DFT results

r2SCAN+rVV10 run on YInO2 (space group R-3m) finished: volume of the conventional unit cell (hexagonal axes) = 196.4 Å³, number of formula units Z = 3
PBE run on FeRu3Zn2Ge2 (space group #107) finished: volume of the conventional unit cell (Z = 2) = 219.1 Å³
SevenNet-l3i5+D3(BJ) (machine-learned potential) run on ordered Cd0.4Zn0.6Te (space group #160) finished: volume of the conventional unit cell (hexagonal axes) = 924.1 Å³, number of atoms in the cell = 30
r2SCAN run on half-Heusler TaIrSn finished: volume of the conventional unit cell = 237.5 Å³, number of formula units Z = 4